## MgZrN2 (#141)
r2SCAN+rVV10 results
volume of the conventional unit cell (Z = 4): 181.9 Å³

## Ag2PdO2 (#71)
r2SCAN results
unit cell volume: 136.4 Å³
number of atoms in the cell: 10
volume per atom: 13.64 Å³

## MnRh2Al3 (P4/mmm)
PBEsol results
unit cell volume (Z = 1): 77.20 Å³

## Ta2NbPd6Al3 (#65)
HSE06 results
unit cell volume (24 atoms): 360.5 Å³
volume per atom: 15.02 Å³